Computed values

When trigonal Zr10GeSb6 (space group P-31m) is calculated with DFT-r2SCAN, the electric field gradient Vzz at Ge is -2.83 ×10²¹ V/m², the EFG asymmetry parameter η at the Ge site is 0.00, the abs(CQ) for Ge is 13.4 MHz, the highest-frequency Ge NQR line is 2.24 MHz, the electric field gradient Vzz at Sb is 8.35 ×10²¹ V/m² and the EFG asymmetry parameter η at the Sb site is 0.80.